Computed values

We ran r2SCAN+rVV10 on a cubic Cu3Au(100)/orthorhombic antimony trisulfide (100) junction and found that its minimum interfacial distance is 2.26 Å and its interfacial dipole shift is -0.14 eV.

We ran r2SCAN+rVV10 on a body-centered cubic niobium(110)/columbite-type magnesium niobate (100) junction and found that its minimum interfacial distance is 1.96 Å and its interfacial dipole shift is 2.35 eV.

When a hexagonal hafnium(10-11)/tetragonal PZT 50/50 (100) [perovskite (110)] junction is calculated with r2SCAN+rVV10, the minimum interfacial distance is 2.05 Å and the interfacial dipole shift is 0.568 eV.

When a cubic carbon(111)/rhombohedral bismuth triiodide (0001) junction is calculated with r2SCAN+rVV10, the minimum interfacial distance is 2.29 Å.